Calculated properties

crystal  space group  case  method  MLIP-BTE ⟨κ_lat⟩ at 300 K [W/mK]  phonon thermal conductivity in the direction of highest conductivity at 300 K from Boltzmann transport calculations with an ML potential [W/mK]  smallest principal value of the MLIP-based BTE lattice thermal conductivity tensor at 300 K [W/mK]  lattice thermal conductivity anisotropy ratio κ_max/κ_min at 300 K (BTE, machine-learned potential)  mean phonon thermal conductivity κph at 300 K for isotopically pure material (Boltzmann transport, machine-learned force field) [W/mK]  MLIP-predicted mean relative line width of the phonon modes at 300 K from the Peierls-Boltzmann equation [%]
HfZr₂GeO₈  I4̄2m  temperature: 300  Boltzmann equation in PET-MAD, on a structure that the potential relaxed and DFT didn't  4.69  5.02  4.03  1.25  4.72  2.17
α-Li₂O  -  temperature: 300, grain: 20  Boltzmann equation in PET-OMat, on a structure that the potential relaxed and DFT didn't  19.89  19.89  19.89  1.00  20.57  2.20
pyrite-type CdS₂  -  temperature: 300  Boltzmann equation in PET-MAD, on a structure that the potential relaxed and DFT didn't  2.97  2.97  2.97  1.00  3.00  3.74
IrPS  P213  temperature: 300  Boltzmann equation in PET-MAD, on a structure that the potential relaxed and DFT didn't  53.28  53.28  53.28  1.00  54.11  0.26